Simulation summary

formula & symmetry & theory & result \\
\hline
BaGe3 & P63/mmc & r2SCAN meta-GGA & unscreened intraband plasma energy 5.64 eV; lowest principal unscreened plasma frequency 2.53 eV; lowest-energy plasmon 11.56 eV; solar absorptance of an opaque sample 47 %; width of the photon-energy range with hyperbolic dispersion 1.47 eV \\
LaBe13 & Fm-3c & r2SCAN meta-GGA & unscreened intraband plasma energy 4.00 eV; lowest-energy plasmon 15.81 eV; solar absorptance of an opaque sample 46 %; luminous transmittance T$_{lum}$ for a 10 nm thin film 29 %; average interband contribution to Im(ε) in the 800–2500 nm range 20 \\
intermetallic CaLaAl$_{2}$ & Amm2, No. 38 & r2SCAN meta-GGA & unscreened intraband plasma energy 2.43 eV; lowest principal unscreened plasma frequency 2.00 eV; lowest-energy plasmon 11.49 eV; plasmonic FOM (−Re ε/Im ε) at 633 nm 0.04; solar absorptance of an opaque sample 46 %; luminous transmittance T$_{lum}$ for a 10 nm thin film 27 % \\
intermetallic AuZnIn$_{4}$ & P4/mmm, No. 123 & r2SCAN meta-GGA & unscreened intraband plasma energy 7.09 eV; lowest-energy plasmon 10.92 eV; plasmonic FOM (−Re ε/Im ε) at 633 nm 1.1; solar absorptance of an opaque sample 21 %; luminous transmittance T$_{lum}$ for a 10 nm thin film 15 %; width of the photon-energy range with hyperbolic dispersion 0.00 eV \\
intermetallic Mg$_{3}$RhAu$_{2}$ & P4/mmm, No. 123 & r2SCAN meta-GGA & unscreened intraband plasma energy 6.59 eV; lowest principal unscreened plasma frequency 6.25 eV; lowest-energy plasmon 7.31 eV; plasmonic FOM (−Re ε/Im ε) at 633 nm 1.5; solar absorptance of an opaque sample 23 %; luminous transmittance T$_{lum}$ for a 10 nm thin film 31 % \\
intermetallic ScTaRu$_{2}$ & P4/mmm, No. 123 & r2SCAN meta-GGA & unscreened intraband plasma energy 3.73 eV; lowest principal unscreened plasma frequency 3.35 eV; lowest-energy plasmon 12.84 eV; solar absorptance of an opaque sample 47 %; luminous transmittance T$_{lum}$ for a 10 nm thin film 17 %; width of the photon-energy range with hyperbolic dispersion 0.00 eV \\
ZnGaCr4S8 & F-43m & r2SCAN meta-GGA & unscreened intraband plasma energy 2.30 eV; lowest-energy plasmon 20.26 eV; solar absorptance of an opaque sample 74 %; luminous transmittance T$_{lum}$ for a 10 nm thin film 58 %; average interband contribution to Im(ε) in the 800–2500 nm range 2.0 \\
Sc2VRu5B2 & P4/mbm & r2SCAN meta-GGA & unscreened intraband plasma energy 3.82 eV; lowest principal unscreened plasma frequency 2.71 eV; lowest-energy plasmon 14.06 eV; solar absorptance of an opaque sample 43 %; luminous transmittance T$_{lum}$ for a 10 nm thin film 14 %; width of the photon-energy range with hyperbolic dispersion 0.00 eV \\
intermetallic Co$_{4}$Ni & Immm, No. 71 & r2SCAN meta-GGA & unscreened intraband plasma energy 7.28 eV; lowest principal unscreened plasma frequency 7.08 eV; lowest-energy plasmon 12.07 eV; plasmonic FOM (−Re ε/Im ε) at 633 nm 0.57; solar absorptance of an opaque sample 28 %; luminous transmittance T$_{lum}$ for a 10 nm thin film 23 % \\
intermetallic LaAg$_{4}$Al & Cmmm, No. 65 & r2SCAN meta-GGA & unscreened intraband plasma energy 4.83 eV; lowest principal unscreened plasma frequency 4.13 eV; lowest-energy plasmon 9.97 eV; plasmonic FOM (−Re ε/Im ε) at 633 nm 0.87; solar absorptance of an opaque sample 33 %; luminous transmittance T$_{lum}$ for a 10 nm thin film 41 % \\
Ba$_{2}$Pt$_{8}$Ge (barium platinum germanide) & Amm2, No. 38 & r2SCAN meta-GGA & unscreened intraband plasma energy 3.03 eV; lowest principal unscreened plasma frequency 2.69 eV; plasmonic FOM (−Re ε/Im ε) at 633 nm 0.16; solar absorptance of an opaque sample 40 %; luminous transmittance T$_{lum}$ for a 10 nm thin film 22 %; width of the photon-energy range with hyperbolic dispersion 0.00 eV \\
intermetallic PdCuAg$_{2}$ & P4/mmm, No. 123 & r2SCAN meta-GGA & unscreened intraband plasma energy 7.15 eV; lowest principal unscreened plasma frequency 6.89 eV; plasmonic FOM (−Re ε/Im ε) at 633 nm 0.72; solar absorptance of an opaque sample 32 %; luminous transmittance T$_{lum}$ for a 10 nm thin film 35 %; width of the photon-energy range with hyperbolic dispersion 0.00 eV \\
Ag6Zn & R-3m & r2SCAN meta-GGA & unscreened intraband plasma energy 8.82 eV; lowest principal unscreened plasma frequency 8.53 eV; plasmonic FOM (−Re ε/Im ε) at 633 nm 11; solar absorptance of an opaque sample 7 %; luminous transmittance T$_{lum}$ for a 10 nm thin film 54 %; width of the photon-energy range with hyperbolic dispersion 0.00 eV \\
intermetallic BaSrPt$_{2}$ & P-6m2, No. 187 & r2SCAN meta-GGA & unscreened intraband plasma energy 1.86 eV; lowest principal unscreened plasma frequency 1.52 eV; lowest-energy plasmon 7.81 eV; solar absorptance of an opaque sample 58 %; luminous transmittance T$_{lum}$ for a 10 nm thin film 56 %; width of the photon-energy range with hyperbolic dispersion 0.00 eV \\
CaPd$_{9}$Sb$_{2}$ (calcium palladium antimonide) & P4/mmm, No. 123 & r2SCAN meta-GGA & unscreened intraband plasma energy 2.87 eV; lowest principal unscreened plasma frequency 2.81 eV; plasmonic FOM (−Re ε/Im ε) at 633 nm 0.19; solar absorptance of an opaque sample 38 %; luminous transmittance T$_{lum}$ for a 10 nm thin film 19 %; width of the photon-energy range with hyperbolic dispersion 0.00 eV \\
ZrTi4Co5 & P4/mmm & r2SCAN meta-GGA & unscreened intraband plasma energy 4.00 eV; lowest principal unscreened plasma frequency 2.98 eV; lowest-energy plasmon 16.10 eV; solar absorptance of an opaque sample 48 %; luminous transmittance T$_{lum}$ for a 10 nm thin film 21 %; width of the photon-energy range with hyperbolic dispersion 0.00 eV \\
intermetallic BaRhZnGa$_{2}$ & P4/mmm, No. 123 & r2SCAN meta-GGA & unscreened intraband plasma energy 3.28 eV; lowest principal unscreened plasma frequency 2.97 eV; lowest-energy plasmon 12.22 eV; solar absorptance of an opaque sample 54 %; luminous transmittance T$_{lum}$ for a 10 nm thin film 24 %; width of the photon-energy range with hyperbolic dispersion 0.00 eV \\
intermetallic SrPd$_{2}$Al & P6$_{3}$/mmc, No. 194 & r2SCAN meta-GGA & unscreened intraband plasma energy 5.67 eV; lowest principal unscreened plasma frequency 3.51 eV; lowest-energy plasmon 10.57 eV; plasmonic FOM (−Re ε/Im ε) at 633 nm 1.1; solar absorptance of an opaque sample 33 %; luminous transmittance T$_{lum}$ for a 10 nm thin film 55 % \\
quaternary Heusler MnFeCoGa & F-43m, No. 216 & r2SCAN meta-GGA & unscreened intraband plasma energy 2.09 eV; lowest-energy plasmon 15.78 eV; solar absorptance of an opaque sample 44 %; luminous transmittance T$_{lum}$ for a 10 nm thin film 17 %; average interband contribution to Im(ε) in the 800–2500 nm range 37 \\
MgPd$_{2}$As (magnesium palladium arsenide) & Cmcm, No. 63 & r2SCAN meta-GGA & unscreened intraband plasma energy 4.54 eV; lowest principal unscreened plasma frequency 3.78 eV; lowest-energy plasmon 16.07 eV; plasmonic FOM (−Re ε/Im ε) at 633 nm 0.24; solar absorptance of an opaque sample 41 %; luminous transmittance T$_{lum}$ for a 10 nm thin film 35 % \\
ErRuGe (erbium ruthenium germanide) & Pnma, No. 62 & r2SCAN meta-GGA & unscreened intraband plasma energy 3.06 eV; lowest principal unscreened plasma frequency 2.15 eV; lowest-energy plasmon 17.48 eV; solar absorptance of an opaque sample 49 %; luminous transmittance T$_{lum}$ for a 10 nm thin film 28 %; width of the photon-energy range with hyperbolic dispersion 0.00 eV \\
RbIBr$_{3}$ & Pmmn, No. 59 & r2SCAN+rVV10 & unscreened intraband plasma energy 3.18 eV; lowest principal unscreened plasma frequency 0.04 eV; lowest-energy plasmon 3.46 eV; interband transition threshold 6.97 eV; width of the transparency window above the plasmon 3.51 eV; solar absorptance of an opaque sample 56 % \\
Sc$_{5}$Al$_{2}$As (scandium aluminum arsenide) & I4/mcm, No. 140 & r2SCAN meta-GGA & unscreened intraband plasma energy 1.84 eV; lowest-energy plasmon 14.85 eV; plasmonic FOM (−Re ε/Im ε) at 633 nm 0.18; solar absorptance of an opaque sample 46 %; luminous transmittance T$_{lum}$ for a 10 nm thin film 33 %; width of the photon-energy range with hyperbolic dispersion 0.00 eV \\
intermetallic Pd$_{2}$Pt$_{4}$Cu & C2/m, No. 12 & r2SCAN meta-GGA & unscreened intraband plasma energy 4.17 eV; lowest principal unscreened plasma frequency 3.70 eV; plasmonic FOM (−Re ε/Im ε) at 633 nm 0.99; solar absorptance of an opaque sample 22 %; luminous transmittance T$_{lum}$ for a 10 nm thin film 19 %; width of the photon-energy range with hyperbolic dispersion 0.00 eV \\
intermetallic Ag$_{2}$Au$_{2}$In & C2/m, No. 12 & r2SCAN meta-GGA & unscreened intraband plasma energy 7.45 eV; lowest principal unscreened plasma frequency 6.98 eV; plasmonic FOM (−Re ε/Im ε) at 633 nm 1.5; solar absorptance of an opaque sample 18 %; luminous transmittance T$_{lum}$ for a 10 nm thin film 32 %; width of the photon-energy range with hyperbolic dispersion 0.00 eV \\
intermetallic Pt$_{4}$Cu$_{5}$Ag & Pmmm, No. 47 & r2SCAN meta-GGA & unscreened intraband plasma energy 5.99 eV; lowest principal unscreened plasma frequency 5.22 eV; plasmonic FOM (−Re ε/Im ε) at 633 nm 0.42; solar absorptance of an opaque sample 32 %; luminous transmittance T$_{lum}$ for a 10 nm thin film 25 %; width of the photon-energy range with hyperbolic dispersion 0.00 eV \\
Ni$_{3}$Al$_{9}$Si (nickel aluminum silicide) & P6$_{3}$/mmc, No. 194 & r2SCAN meta-GGA & unscreened intraband plasma energy 4.74 eV; lowest principal unscreened plasma frequency 4.48 eV; lowest-energy plasmon 17.89 eV; plasmonic FOM (−Re ε/Im ε) at 633 nm 0.61; solar absorptance of an opaque sample 25 %; luminous transmittance T$_{lum}$ for a 10 nm thin film 13 % \\
SrYAu2 & P4/mmm & r2SCAN meta-GGA & unscreened intraband plasma energy 5.20 eV; lowest principal unscreened plasma frequency 4.77 eV; lowest-energy plasmon 11.43 eV; plasmonic FOM (−Re ε/Im ε) at 633 nm 0.73; solar absorptance of an opaque sample 39 %; luminous transmittance T$_{lum}$ for a 10 nm thin film 57 % \\
intermetallic Cu$_{2}$Ga & P-62m, No. 189 & r2SCAN meta-GGA & unscreened intraband plasma energy 7.30 eV; lowest principal unscreened plasma frequency 6.04 eV; lowest-energy plasmon 14.69 eV; plasmonic FOM (−Re ε/Im ε) at 633 nm 0.41; solar absorptance of an opaque sample 30 %; luminous transmittance T$_{lum}$ for a 10 nm thin film 23 % \\
Nb$_{2}$PdSi$_{2}$ (niobium palladium silicide) & C2/m, No. 12 & r2SCAN meta-GGA & unscreened intraband plasma energy 2.26 eV; lowest principal unscreened plasma frequency 1.94 eV; lowest-energy plasmon 20.11 eV; solar absorptance of an opaque sample 45 %; luminous transmittance T$_{lum}$ for a 10 nm thin film 22 %; width of the photon-energy range with hyperbolic dispersion 0.00 eV \\
intermetallic Ce$_{2}$CoIn$_{8}$ & P4/mmm, No. 123 & r2SCAN meta-GGA & unscreened intraband plasma energy 3.03 eV; lowest principal unscreened plasma frequency 2.23 eV; lowest-energy plasmon 12.34 eV; plasmonic FOM (−Re ε/Im ε) at 633 nm 0.27; solar absorptance of an opaque sample 37 %; luminous transmittance T$_{lum}$ for a 10 nm thin film 20 % \\
intermetallic Ca$_{2}$Cu$_{2}$Al & Immm, No. 71 & r2SCAN meta-GGA & unscreened intraband plasma energy 4.41 eV; lowest principal unscreened plasma frequency 2.86 eV; lowest-energy plasmon 11.70 eV; plasmonic FOM (−Re ε/Im ε) at 633 nm 1.1; solar absorptance of an opaque sample 28 %; luminous transmittance T$_{lum}$ for a 10 nm thin film 41 % \\